Hf2Pt9Sn (P4/mmm) by r²SCAN => shortest Hf–Pt distance 2.80 Å, distance between nearest platinum atoms 2.81 Å, shortest Pt–Sn distance 2.84 Å
Li2PtAl2 (R-3m) by r²SCAN => Fermi-level density of states 0.24 per eV per atom
SrPd2Al10 (Cmcm, No. 63) by r²SCAN => cell volume per atom 17 A^3/atom
Pt2Ag (P-3m1, No. 164), (11-20) surface plane, 12.4 Å film by r²SCAN => electronic density of states near the Fermi level (within about 0.2 eV) 1.045 states/eV per atom
tetragonal PdO (P4_2/mmc, No. 131) by Meep, on r2SCAN => polarization extinction ratio (PER) of the wire grid at 193 nm 31.8 dB, TM transmittance of the wire-grid polarizer at 193 nm 27 %
(C2H5N4)(NO3) (Cc, No. 9) by r2SCAN+rVV10 => first-order pressure coefficient of the electronic gap -43.8 meV/GPa, theoretical change in band gap per unit volumetric strain 0.76 eV, theoretical direct-gap volume deformation potential a_V 0.51 eV, bulk modulus 17.3 GPa
Ca3Al2O6 (I4/mmm, No. 139), at 300 K by r²SCAN => lattice thermal conductivity κ_L of an individual 100 nm crystallite along the a axis 7.2 W m-1 K-1, b-axis κ_ph within one 100 nm crystallite 7.2 W m-1 K-1, grain-interior phonon thermal conductivity parallel to c at 100 nm grain size 3.6 W m-1 K-1
C16H18O2 (Fdd2, No. 43) by r2SCAN+rVV10 => mean net atomic charge of C from Bader analysis 0.10 e, mean net atomic charge of H from Bader analysis 0.04 e, mean net atomic charge of O from Bader analysis -1.16 e
CaBi2PtO6 (R3) by r²SCAN (remark: without LO-TO splitting) => highest phonon wavenumber at q = 0 (without LO–TO splitting) 660 cm^-1
alpha-Ti (P6_3/mmc, No. 194), (10-11) surface plane, 15.4 Å film by LDA (remark: doubtful: it includes the strain energy of another functional's geometry) => surface formation energy 2.2 J m⁻²; vs measured: Ti (P63/mmc): mean surface energy = 1.7 J/m²
Li2SiO3 (Cmc2_1, No. 36) by r²SCAN => formation energy per atom -2.7 eV per atom; vs measured: formation enthalpy = -1649.5 kJ/mol (single crystal, 298.15 K)
Ru2TaSn (I4/mmm, No. 139) by r²SCAN => magnitude of e²qQ/h at the Ta site 215 MHz, position of the highest-frequency peak in the tantalum NQR spectrum 46.0 MHz, main component V_zz of the EFG tensor at Sn 1.63 ×10²¹ V/m², asymmetry parameter of the electric field gradient at Sn 0.00